tetragonal CoZnMg6O8 in P4/mmm, #123, at 300 K | r2SCAN+U | 100 × F_cubic/F_harmonic at classical thermal displacements: 14 | percent of heat-carrying phonon scattering due to four-phonon processes: 6
monoclinic NbPrO4 in C2/c, #15, at 600 K | r²SCAN | 100 × F_cubic/F_harmonic at classical thermal displacements: 20 | percent of heat-carrying phonon scattering due to four-phonon processes: 28 | percent of lattice heat conduction due to interband phonon tunneling: 31
monoclinic Bi2BaO4 in C2/m, #12, at 300 K | r2SCAN+rVV10 | 100 × F_cubic/F_harmonic at classical thermal displacements: 17 | percent of heat-carrying phonon scattering due to four-phonon processes: 8 | percent of lattice heat conduction due to interband phonon tunneling: 13
monoclinic ordered Mg0.5Cd0.5Te in Cm, #8, at 300 K | r2SCAN+rVV10 | 100 × F_cubic/F_harmonic at classical thermal displacements: 23 | percent of heat-carrying phonon scattering due to four-phonon processes: 22 | percent of lattice heat conduction due to interband phonon tunneling: 1
MoMn2P12 in C2/c, at 300 K | r²SCAN | 100 × F_cubic/F_harmonic at classical thermal displacements: 12 | percent of heat-carrying phonon scattering due to four-phonon processes: 2 | percent of lattice heat conduction due to interband phonon tunneling: 1
olivine-type Mg2SiS4, at 600 K | r²SCAN | 100 × F_cubic/F_harmonic at classical thermal displacements: 23 | percent of heat-carrying phonon scattering due to four-phonon processes: 11 | percent of lattice heat conduction due to interband phonon tunneling: 21
SrAl2TeO6 in C2/c, at 600 K | r²SCAN | 100 × F_cubic/F_harmonic at classical thermal displacements: 21 | percent of heat-carrying phonon scattering due to four-phonon processes: 11 | percent of lattice heat conduction due to interband phonon tunneling: 19
orthorhombic Ga2BaTe4 in Cccm, #66, at 300 K | r2SCAN+rVV10 | 100 × F_cubic/F_harmonic at classical thermal displacements: 20 | percent of heat-carrying phonon scattering due to four-phonon processes: 8 | percent of lattice heat conduction due to interband phonon tunneling: 4
trigonal SnP2O6F2 in P-3, #147, at 600 K | r2SCAN+rVV10 | 100 × F_cubic/F_harmonic at classical thermal displacements: 18 | percent of heat-carrying phonon scattering due to four-phonon processes: 24 | percent of lattice heat conduction due to interband phonon tunneling: 16
KV(HPO3)2 in Cmc21, at 300 K | r2SCAN+U | 100 × F_cubic/F_harmonic at classical thermal displacements: 15
rhombohedral SnIn2CaO6 in R3, #146, at 300 K | r²SCAN | 100 × F_cubic/F_harmonic at classical thermal displacements: 16 | percent of heat-carrying phonon scattering due to four-phonon processes: 4 | percent of lattice heat conduction due to interband phonon tunneling: 3
orthorhombic Pt2PdCoO6 in Cmmm, #65, at 600 K | r2SCAN+U | 100 × F_cubic/F_harmonic at classical thermal displacements: 16 | percent of heat-carrying phonon scattering due to four-phonon processes: 15 | percent of lattice heat conduction due to interband phonon tunneling: 2
monoclinic YGeF7 in P2_1/c, #14, at 600 K | r²SCAN | 100 × F_cubic/F_harmonic at classical thermal displacements: 23 | percent of heat-carrying phonon scattering due to four-phonon processes: 17 | percent of lattice heat conduction due to interband phonon tunneling: 35
monoclinic ZnBa2SbP in P2_1/m, #11, at 300 K | r2SCAN+rVV10 | 100 × F_cubic/F_harmonic at classical thermal displacements: 21 | percent of heat-carrying phonon scattering due to four-phonon processes: 12 | percent of lattice heat conduction due to interband phonon tunneling: 4
Dy3NiGaSe7 in P63, at 600 K | r²SCAN | 100 × F_cubic/F_harmonic at classical thermal displacements: 25 | percent of heat-carrying phonon scattering due to four-phonon processes: 12 | percent of lattice heat conduction due to interband phonon tunneling: 36
triclinic SrMgSnP2O8 in P-1, #2, at 300 K | r²SCAN | 100 × F_cubic/F_harmonic at classical thermal displacements: 14 | percent of heat-carrying phonon scattering due to four-phonon processes: 19 | percent of lattice heat conduction due to interband phonon tunneling: 29
orthorhombic Sr3GeO in Pnma, #62, at 300 K | r2SCAN+rVV10 | 100 × F_cubic/F_harmonic at classical thermal displacements: 17 | percent of heat-carrying phonon scattering due to four-phonon processes: 13 | percent of lattice heat conduction due to interband phonon tunneling: 15
LiSrBO3 in P21/c, at 600 K | r²SCAN | 100 × F_cubic/F_harmonic at classical thermal displacements: 21 | percent of heat-carrying phonon scattering due to four-phonon processes: 14 | percent of lattice heat conduction due to interband phonon tunneling: 26
6H-perovskite Ru2MgBa3O9, at 300 K | r²SCAN | 100 × F_cubic/F_harmonic at classical thermal displacements: 16 | percent of heat-carrying phonon scattering due to four-phonon processes: 7 | percent of lattice heat conduction due to interband phonon tunneling: 9
hexagonal Ba3BO3As in P6_3/mmc, #194, at 300 K | r²SCAN | 100 × F_cubic/F_harmonic at classical thermal displacements: 15 | percent of heat-carrying phonon scattering due to four-phonon processes: 11 | percent of lattice heat conduction due to interband phonon tunneling: 8
BaZnMnTe3 in Cmcm, at 300 K | r2SCAN+rVV10 | 100 × F_cubic/F_harmonic at classical thermal displacements: 25 | percent of heat-carrying phonon scattering due to four-phonon processes: 13 | percent of lattice heat conduction due to interband phonon tunneling: 17
1T-TiTe2 in P-3m1, #164, at 300 K | r2SCAN+rVV10 | 100 × F_cubic/F_harmonic at classical thermal displacements: 18 | percent of heat-carrying phonon scattering due to four-phonon processes: 4 | percent of lattice heat conduction due to interband phonon tunneling: 1
monoclinic UCaBa2O6 in P2_1/c, #14, at 300 K | r²SCAN | 100 × F_cubic/F_harmonic at classical thermal displacements: 14 | percent of heat-carrying phonon scattering due to four-phonon processes: 22 | percent of lattice heat conduction due to interband phonon tunneling: 24
MgZn3S4 in P-43m, at 600 K | r²SCAN | 100 × F_cubic/F_harmonic at classical thermal displacements: 28 | percent of heat-carrying phonon scattering due to four-phonon processes: 21 | percent of lattice heat conduction due to interband phonon tunneling: 3
tetragonal ordered Mg0.5Zn0.5Se in P-4m2, #115, at 600 K | r2SCAN+rVV10 | 100 × F_cubic/F_harmonic at classical thermal displacements: 29 | percent of heat-carrying phonon scattering due to four-phonon processes: 29 | percent of lattice heat conduction due to interband phonon tunneling: 2
trigonal IrRuSrO6 in P312, #149, at 300 K | r²SCAN | 100 × F_cubic/F_harmonic at classical thermal displacements: 17 | percent of heat-carrying phonon scattering due to four-phonon processes: 6 | percent of lattice heat conduction due to interband phonon tunneling: 3
LuBiO3 in R3c, at 300 K | r²SCAN | 100 × F_cubic/F_harmonic at classical thermal displacements: 16 | percent of heat-carrying phonon scattering due to four-phonon processes: 14 | percent of lattice heat conduction due to interband phonon tunneling: 11
cubic Ga5CuO8 in F-43m, #216, at 300 K | r²SCAN | 100 × F_cubic/F_harmonic at classical thermal displacements: 16 | percent of heat-carrying phonon scattering due to four-phonon processes: 17 | percent of lattice heat conduction due to interband phonon tunneling: 13
Cs2MnTe2 in Ibam, at 300 K | r2SCAN+rVV10 | 100 × F_cubic/F_harmonic at classical thermal displacements: 27 | percent of heat-carrying phonon scattering due to four-phonon processes: 12 | percent of lattice heat conduction due to interband phonon tunneling: 11
monoclinic MnBi2Se4 in C2/m, #12, at 300 K | r2SCAN+rVV10 | 100 × F_cubic/F_harmonic at classical thermal displacements: 21 | percent of heat-carrying phonon scattering due to four-phonon processes: 9 | percent of lattice heat conduction due to interband phonon tunneling: 20
cubic RhAsS in P2_13, #198, at 300 K | r²SCAN | 100 × F_cubic/F_harmonic at classical thermal displacements: 11 | percent of heat-carrying phonon scattering due to four-phonon processes: 2 | percent of lattice heat conduction due to interband phonon tunneling: 0.00
K2ScSi4O10F in I4/m, at 300 K | r²SCAN | 100 × F_cubic/F_harmonic at classical thermal displacements: 14